Computed values

1. HfTiC2 [R-3m]: DFT-PBE volume of the conventional unit cell (hexagonal axes) 137.3 Å³, number of formula units Z 3